crystal & functional & remark & work function of the parted electrode [eV] & unrelaxed work of separation [J/m²] \\
\hline
film of Al3Sn on HfO2 & r²SCAN & a learned potential made the glass & 4.18 & 1.77 \\